Simulation summary

r2SCAN meta-GGA gives intermetallic MgPd5In2 (I4/mmm, No. 139) a Pd 4d contribution to N(E_F) in states per eV per Pd atom of 0.23, an In 5s contribution to N(E_F) in states per eV per In atom of 0.072 and an In 5p contribution to N(E_F) in states per eV per In atom of 0.34.